Computed values

V$_6$AlFeN$_2$ (space group Amm2) was studied in AM05 (remark: doubtful: it includes the strain energy of another functional's geometry), where its alloy formation enthalpy from the Cmcm parent compounds V$_3$FeN and V$_3$AlN equals 10.23 meV/atom.